According to vdW-DF2, SrSc2S3O (Cmc21) has a volume of the unit cell (28 atoms) of 578.8 Å³.
According to r2SCAN, GaAl4As2N3 (C2) has a volume of the unit cell (Z = 2) of 289.3 Å³.
According to r²SCAN+rVV10, Rb2PbSnO3 (R3m) has a volume of the unit cell (hexagonal axes, Z = 3) of 487.8 Å³.
At the PBEsol level, NiAs-type SnCu shows a volume of the unit cell of 73.13 Å³ and a number of atoms in the cell of 4.
According to RPBE, kesterite CZTS has a volume of the unit cell (16 atoms) of 339.5 Å³.
According to r2SCAN, Na2Mo3Se4 (P-1) has a volume of the unit cell of 380.3 Å³ and a number of atoms in the cell of 18.
At the PET-OMat-S (machine-learned potential) level, silver gallium telluride (AgGaTe2) (P21/c) shows a volume of the unit cell of 498.2 Å³, a number of formula units Z of 4 and a volume per atom of 31.14 Å³.
At the r²SCANh level, Li3La5Ti6Nb2O26 (P2) shows a volume of the unit cell of 517.4 Å³ and a number of atoms in the cell of 42.